r²SCAN run on Lu2GeO5 [Pnma] (remark: without LO-TO splitting) finished: highest-frequency Γ mode without LO–TO splitting = 832 cm-1